Crystal	Space group	Case	Theory	Remark	Result	observed
gold indium telluride AuInTe2	P1	-	HSE06	-	calculated E_g 1.54 eV	-
intermetallic IrCo2Ni2	P4/n	superlattice period 2 + 2	PBEsol	doubtful	net magnetization 0.73 μB per atom	-
intermetallic Sc3Ni2In3	P-62m	-	r2SCAN	-	hyperbolic bandwidth 0.00 eV; average imaginary part of the interband relative permittivity (800–2500 nm) 37	-
thallium gallium neptunium oxide Tl2GaNp3O12	P-1	-	r2SCAN+U	-	E_form -2.33 eV per atom	-
intermetallic Zr3Co2Rh	P4/mmm	-	r2SCAN	-	unscreened free-electron (Drude) plasma energy 4.22 eV; lowest unscreened intraband plasma energy over electric-field directions 3.17 eV; lowest plasmon energy 13.98 eV; solar absorptance of an opaque sample 45 %; visible light transmission (VLT) through a 10 nm film 28 %; hyperbolic bandwidth 0.00 eV	-
GeS	P6_3mc	evaluated at temperature T = 300 K	r2SCAN+rVV10	-	κ_L,a 6.3 W m-1 K-1; lattice contribution to the b-axis thermal conductivity 6.3 W m-1 K-1; κ_L along c 1.4 W m-1 K-1	GeS (Pnma): thermal conductivity 2 W/(m K) (single crystal, 298 K, approximate)
α-AgSbS2	C2/c	(31-2) facet, terminated by 3 S, with S beneath	r2SCAN	-	mean of the two principal surface stresses (tension positive) 0.2 N/m	-
RbMoBr3Cl3	Cm	-	r2SCAN+U+rVV10 shifted to the HSE06 gap	-	calculated E_onset − E_g 0.00 eV; absorption threshold for vertical transitions at α = 10 μm⁻¹ 1.44 eV; direct absorption coefficient at 589 nm 15 per μm; ideal solar conversion efficiency of a 0.5 micron thick PV cell without phonon-assisted absorption 33.0 %	-
intermetallic Pd5Bi6	Immm	-	r2SCAN	-	interband contribution to ε_2 at 0.5 eV 100; interband contribution to ε_2 at 0.75 eV 56; interband contribution to ε_2 at 1 eV 34; interband contribution to ε_2 at 1.25 eV 28; interband contribution to ε_2 at 1.5 eV 26; interband contribution to ε_2 at 2 eV 16	-
As4Se5	P2_1/m	P = 1.5 GPa	HSE06+D3(BJ)	-	calculated minimum direct band gap 1.840 eV	-
cobalt hafnium germanide Co2HfGe	Fm-3m	-	r2SCAN	-	nearest-neighbour Co–Ge distance 2.60 Å; nearest-neighbour Co–Hf distance 2.60 Å	-
zinc indium tin phosphide ZnIn2SnP4	I-42m	point defect Vac_Sn	r2SCAN with HSE06 band edges	-	ε(+2/0) − E_v 0.38 eV; E_c − ε(+2/0) 1.08 eV	-